DFT results

Q: What does r²SCAN give for rhombohedral Pt5SbTe4 (R3m, #160)?
A: The E_form is -0.38 eV per atom.

Task: estimate the HSE06 result for hexagonal Th2N2Se (P63/mmc, #194).
Answer: E_form -2.08 eV per atom